{"formula": "UAg2Y2Se6", "sg": "P-1", "xc": "r2SCAN+rVV10", "hole mass (at 24° from [1−11]) [m_e]": 4.0, "hole mass (at 21° from b) [m_e]": 6.2, "hole mass (at 22° from [11−1]) [m_e]": 6.4}
{"formula": "In2Cu4TiMg", "sg": "P4/mmm", "case": "neutral vacancy on the Cu sublattice, supercell size: 32 atoms", "xc": "HSE12s", "density of states within about 0.4 eV of the Fermi level [states/eV per atom]": 0.306}
{"formula": "Ba2Ir2ZnSn3", "sg": "Cm", "xc": "r²SCAN", "colour CIELAB (L*)": 70, "colour CIELAB (a*)": 3, "colour CIELAB (b*)": 1, "colour CIELAB (C*)": 3}
{"formula": "fluorite-type NiSi2 (110)/cubic RbCaF3 (110) stack", "xc": "r2SCAN+rVV10", "remark": "this method failed a lab check: work of separation", "work of separation [J/m²]": 0.58}
{"formula": "InAuAg2Ba", "sg": "Imm2", "xc": "r²SCAN", "absorption of a small sphere in water (400 to 700 nm) [μm²/μm³]": 33, "absorption of a small sphere in water (700 to 1350 nm) [μm²/μm³]": 4.3}
{"formula": "TaN (10-11) [P-62m]/cubic Cu3TaS4 (110) stack", "xc": "r2SCAN+rVV10", "remark": "this method failed a lab check: work of separation", "work of separation [J/m²]": 1.42}
{"formula": "Al4Mg3Ge2", "sg": "P-62m", "xc": "r²SCAN", "states at the Fermi level [per eV per atom]": 0.33}
{"formula": "CdSe", "sg": "R3m", "xc": "r2SCAN+rVV10 and r2SCAN", "strongest Raman line [cm-1]": 172, "strongest Raman line percent of area": 33, "strongest Raman line efficiency [×10⁻⁹ per cm per sr]": 43, "total Raman efficiency [×10⁻⁹ per cm per sr]": 130, "mean electronic permittivity": 6.41, "experimental value": "CdSe (P63mc): electronic permittivity = 5.8 (from reflectivity near 600 cm-1, infrared reflection)"}